Calculated properties

Compound; Space group; Method; Phonon-limited resistivity at 300 K [μΩ cm]
YCuZnAl2; No. 107; r²SCAN; 9.5
HfCuSn; P4/nmm; GGA-PBEsol; 25.8
Co4Ni; No. 87; GGA-PBEsol; 2.2
LaRu2SiAs; No. 107; GGA-PBEsol; 21.3